Simulation summary

- CaZn in Cmcm: DFT-r2SCAN ρ_a(300 K) 19 micro-ohm cm, 300 K resistivity in the b direction 35 micro-ohm cm, ρ (I ∥ c) at 300 K 11 micro-ohm cm
- hexagonal Hf3N in P6322, hexagonal: DFT-r2SCAN ρ_a(300 K) 120 micro-ohm cm, ρ (I ∥ c) at 300 K 39 micro-ohm cm